compound; symmetry; case; method; remark; result
cubic Ge(100) with a monoclinic Ba2ZnO3(001) overlayer; -; -; r²SCAN+rVV10 with HSE06 band edges; -; "valence band lineup (Ba2ZnO3 measured from Ge) -2.99 eV; conduction band lineup (Ba2ZnO3 measured from Ge) 0.806 eV"
Nb5Ag3; Cmm2; -; PET-OMat-S (machine-learned potential); -; cell volume per atom 18.1 Å3/atom
Sr3Mg2Au4Ga2; P-3m1; -; r2SCAN; -; DOS at E_F 0.54 per eV per atom
Cs2KLuH6; Fm-3m; -; r2SCAN; -; energy relative to competing phases 25 meV per atom
ordered In0.5Ga0.5P0.25As0.75; P3m1; at 2 GPa; PET-MAD-S 1.6 (machine-learned potential); -; cell volume per atom 24.2 Å3/atom
TaAl15Sb12As4; R3m; -; r²SCAN+rVV10; -; cell volume per atom 27.7 Å3/atom
RhPdGaAl; P4mm; -; r2SCAN; -; "average net Bader charge per Rh atom -1.49 e; average net Bader charge per Pd atom -1.09 e; average net Bader charge per Ga atom 0.58 e; average net Bader charge per Al atom 1.99 e"
HfVSi; P4/nmm; -; r2SCAN; -; "vib. free energy (50 K) 45 meV per atom; vib. free energy (100 K) 43 meV per atom; vib. free energy (200 K) 31 meV per atom; vib. free energy (298 K) 9 meV per atom; vib. free energy (600 K) -99 meV per atom; vib. free energy (1000 K) -299 meV per atom"
BaAl4As2O12; I4/m; -; r2SCAN; -; formation energy -2.68 eV per atom
La2GeTe4; C2/m; -; r²SCAN+rVV10; -; "calculated density 6.32 g/cc; energy relative to competing phases 84 meV per atom; cohesion energy 4.54 eV per atom; density of states at the Fermi level 0.16 per eV per atom"
titanium(II) telluride; P4/nmm; -; r²SCAN+rVV10; -; "shear modulus μ 36.2 GPa; Young's modulus (Y) 87.4 GPa; Poisson ratio 0.21; calculated density 6.44 g/cc; inverse volume compressibility 40.1 GPa; universal anisotropy index A^U 2.6"
PrMg2Cu9; P6_3/mmc; -; r2SCAN; -; cell volume per atom 14.6 Å3/atom
Sr2La2O5; Cmce; -; PBEsol; -; minimum optical phonon frequency ω_min at the Γ point (imaginary modes negative) 61.53 cm^-1
V3Cr2W7; Immm; +2.4% biaxial strain in the (100) plane; PET-OMAD-S (machine-learned potential); -; minimum optical phonon frequency ω_min at the Γ point (imaginary modes negative) 110.5 cm^-1
(110) yttrium orthotantalate surface; I4_1md; 12.2 Å film; HSEsol; -; CBM depth below vacuum 3.09 eV
SiBiTe3; P2_1/m; -; HSE06; doubtful; D(E) averaged from about 0.2 eV below to about 0.2 eV above E_F 0.203 states/eV per atom